First-principles data

Within r²SCAN, Ti4CSb2 (space group #55) is found to have a distance to the convex hull of 53 meV per atom, an energy of cohesion of 5.16 eV/atom, a total density of states (TDOS) at E_F of 0.68 per eV per atom, an unenhanced Sommerfeld coefficient γ of 11.27 mJ/(mol K²), a density ρ of 6.16 g cm⁻³ and an E_form (SOC) of -0.665 eV/atom.
Within PBEsol+DMFT, A15 V3Sn (space group #223) (uniaxial strain ε = -1.5% along [110]) is found to have a Sommerfeld coefficient γ of 20.844 mJ/(mol K²).
Within r²SCAN, HfTi2N4 (space group #63) is found to have a distance to the convex hull of 27 meV per atom, an energy of cohesion of 6.72 eV/atom, a total density of states (TDOS) at E_F of 0.06 per eV per atom, an unenhanced Sommerfeld coefficient γ of 0.91 mJ/(mol K²), a density ρ of 7.62 g cm⁻³ and an E_form (SOC) of -1.734 eV/atom.
stannite BeCu2SnS4 was studied in PBEsol, where its lowest Γ-point phonon frequency excluding acoustic modes (imaginary reported as negative) equals 79.66 cm-1, its mean coefficient of linear thermal expansion at T = 300 K equals 7.460 ppm/°C, its mode-averaged Grüneisen parameter at T = 300 K equals 0.937, its C_p at 300 K equals 175.20 J/(mol K) and its entropy (298.15 K) equals 224.16 J/(mol K).
La2YNi2 (space group #127) was studied in r²SCAN, where its distance to the convex hull equals 96 meV per atom, its energy of cohesion equals 4.44 eV/atom, its total density of states (TDOS) at E_F equals 0.95 per eV per atom, its unenhanced Sommerfeld coefficient γ equals 11.20 mJ/(mol K²) and its density ρ equals 6.70 g cm⁻³.
melt-quenched amorphous Co-Fe-B (39 at.% Fe and 11 at.% B, balance Co) was studied in r²SCAN (remark: a learned potential made the glass), where its vibrational contribution to the entropy at 300 K equals 3.26 k_B per atom and its zero-point vibrational energy equals 43.2 meV per atom.
Within r²SCAN, Sc2Ni3Ge4 (space group #64) is found to have a distance to the convex hull of 40 meV per atom, an energy of cohesion of 4.77 eV/atom, a total density of states (TDOS) at E_F of 0.52 per eV per atom, an unenhanced Sommerfeld coefficient γ of 10.98 mJ/(mol K²) and a density ρ of 7.00 g cm⁻³.
Within r²SCAN+rVV10, glassy Si29.3Ca13.2O28.7N28.7 (remark: a learned potential made the glass) is found to have a vibrational contribution to the entropy at 300 K of 1.72 k_B per atom and a zero-point vibrational energy of 95.6 meV per atom.